[r2SCAN+rVV10] U₃ScSb₅ (uranium scandium antimonide) in P6₃/mcm: principal component of the electric field gradient at the scandium site = -0.63 ×10²¹ V/m², (Vxx − Vyy)/Vzz at the Sc site = 0.00, magnitude of CQ(Sc) = 3.35 MHz, highest pure quadrupole resonance frequency of scandium = 0.717 MHz
[HSE] Rb4FeS4 in P42/nmc: calculated bandgap = 0.70 eV
[r²SCAN] Ba₂Ag₅BiS₆ (barium silver bismuth sulfide) in C2/m: energy above the convex hull = 0.0 meV/atom, cohesive energy Ec = 3.62 eV per atom, mass density = 6.08 g/cm^3, energy of formation including the spin-orbit interaction = -0.850 eV per atom
[MACE-MPA-0 (machine-learned potential)] ordered TiMnCoSn₀.₅Ge₀.₅ in P4̄m2: volume = 13.5 Å^3/atom